{"compound": "Au12Se2S5", "space_group": "P2", "method": "r²SCAN+D4", "E_f [eV/atom]": -0.03}
{"compound": "ordered GaP0.75As0.25", "space_group": "P-4m2", "method": "PET-MAD-S 1.6 (machine-learned potential)", "E_f [eV/atom]": -0.50}
{"compound": "SnPbF4", "space_group": "Pmmn", "method": "r²SCAN+rVV10", "E_f [eV/atom]": -2.48}
{"compound": "Be2Ni3F13", "space_group": "P-1", "method": "r²SCAN+U", "E_f [eV/atom]": -2.37}
{"compound": "Sc6Ca2SrO12", "space_group": "P-3", "method": "HSE06", "E_f [eV/atom]": -3.49}
{"compound": "Ir4BaB4", "space_group": "P42/n", "method": "PBE", "E_f [eV/atom]": -0.39}
{"compound": "GaSc2N3", "space_group": "Immm", "method": "AM05", "remark": "doubtful: it includes the strain energy of another functional's geometry", "E_f [eV/atom]": -1.29}
{"compound": "ordered Ta0.5Nb0.5C", "space_group": "P-4m2", "method": "PET-OMAD-S (machine-learned potential)", "E_f [eV/atom]": -0.01}
{"compound": "ZnDySb2", "space_group": "P4/nmm", "method": "r2SCAN", "E_f [eV/atom]": -0.57}
{"compound": "InAl2SbAs2", "space_group": "I-4m2", "method": "PBEsol", "E_f [eV/atom]": -0.22}
{"compound": "La2C2Cl", "space_group": "P3121", "method": "r2SCAN", "E_f [eV/atom]": -1.12}
{"compound": "PtAcGe2", "space_group": "Cmcm", "method": "r2SCAN", "E_f [eV/atom]": -0.97}
{"compound": "NiW2B2", "space_group": "Immm", "method": "r2SCAN", "E_f [eV/atom]": -0.46}
{"compound": "Co2RbCsO5", "space_group": "R3", "method": "r2SCAN", "E_f [eV/atom]": -1.34}
{"compound": "WMoCSi", "space_group": "P3m1", "method": "AM05", "E_f [eV/atom]": -0.12}
{"compound": "MoWP2SbAs", "space_group": "Pm", "system": "2 + 2 superlattice", "method": "MACE-MPA-0 (machine-learned potential)", "E_f [eV/atom]": -0.13}